| Compound | Space group | Theory | Result |
|---|---|---|---|
| Ba₂CuAs₂O₈ | C2/m, #12 | r2SCAN meta-GGA | hole eff. mass (3° from a) 9.5 m_0; b-axis hole effective mass 20 m_0; hole effective mass at 3° from the c* axis 41 m_0 |
| ZnNb₄ | Fmmm, #69 | r2SCAN meta-GGA | bulk elastic modulus 162 GPa |